{"compound": "PrRh2Sn4", "space_group": "#62", "method": "r2SCAN meta-GGA", "volume of the conventional unit cell (Z = 4) [Å³]": 603.4}
{"compound": "NaTlCd2Br6", "space_group": "C2/c", "method": "r²SCAN+rVV10", "volume of the conventional unit cell [Å³]": 1380, "number of atoms in the cell": 40}